With DFT-r2SCAN, we obtain for Mn2ScO4 in Imma a volume of the unit cell (Z = 4) of 325.4 Å³.
Calculations on CdMg$_6$Se$_8$Zn in Cmmm with DFT (LDA) yield a volume of the unit cell of 631.3 Å³ and a number of formula units Z of 2.
Calculations on AsIn$_2$P in Cm with GFN1-xTB (tight binding) yield a volume of the unit cell of 654.2 Å³ and a number of formula units Z of 6.
With r²SCAN+rVV10, we obtain for Al$_3$Ir$_4$Li in I4/mmm a volume of the unit cell (Z = 2) of 206.9 Å³ and a volume per atom of 12.93 Å³.
With DFT-PBE, we obtain for Pd2AgLi in Fm-3m a volume of the unit cell (Z = 4) of 248.7 Å³ and a volume per atom of 15.55 Å³.
With MACE-MPA-0 (machine-learned potential), we obtain for antiperovskite Co$_3$NZn a volume of the unit cell of 51.95 Å³, a number of atoms in the cell of 5 and a volume per atom of 10.39 Å³.
With r²SCAN+D3(BJ)-ATM, we obtain for AlGaInO$_6$Sc in Cm a volume of the unit cell of 218.2 Å³, a number of atoms in the cell of 20 and a volume per atom of 10.91 Å³.
Calculations on B2 LuIr in Pm-3m with BLYP yield a volume of the unit cell of 39.43 Å³ and a number of atoms in the cell of 2.
Calculations on Ag$_2$Ga$_{10}$Sn in Fmmm with DFT-r2SCAN yield a volume of the unit cell of 996.3 Å³ and a number of formula units Z of 4.
With PET-MAD-S 1.6 (machine-learned potential), we obtain for Hf$_2$Pt$_2$S$_7$Se in Cm a volume of the unit cell of 524.9 Å³ and a number of formula units Z of 2.
With OFR2, we obtain for B1 hafnium nitride a volume of the unit cell of 91.92 Å³ and a number of formula units Z of 4.
Calculations on O$_4$Sr$_3$V in Pm$\bar{3}$m with DFT-PBEsol yield a volume of the unit cell of 120.3 Å³ and a number of atoms in the cell of 8.
With MACE-MPA-0 (machine-learned potential), we obtain for PSc$_3$Se$_2$ in C2/c a volume of the unit cell (24 atoms) of 477.2 Å³ and a volume per atom of 19.88 Å³.
Calculations on ordered MoSe$_{1.75}$Te$_{0.25}$ in Cm with rev-vdW-DF2 yield a volume of the unit cell (24 atoms) of 507.0 Å³.
With DFT-HSE06, we obtain for AlCu$_2$Fe$_4$Hf$_4$In$_3$Rh$_2$ in Fmm2 (remark: not the ground state; doubtful) a volume of the unit cell of 1054 Å³ and a number of formula units Z of 4.
Calculations on α-hafnium with DFT-r2SCAN yield a volume of the unit cell (2 atoms) of 44.90 Å³.